Computed values

| Compound | Space group | Functional | Volume of the conventional unit cell [Å³] | Number of atoms in the cell |
|---|---|---|---|---|
| Fe1 H1 Mg3 O5 | P-3m1, no. 164 | r²SCAN+rVV10 | 192.8 | 20 |